DFT results

[r²SCAN] MgAuF5 (C2/c): cell volume (28 atoms) = 386.7 Å³
[AM05] Pd3In2 (P-3m1): cell volume = 92.23 Å³, number of formula units Z = 1
[r²SCAN] ZnAu3Y4 (#25): cell volume (Z = 1) = 189.7 Å³
[HSE06] In2SnGeGa2Se6 (Amm2): cell volume = 571.9 Å³, number of formula units Z = 2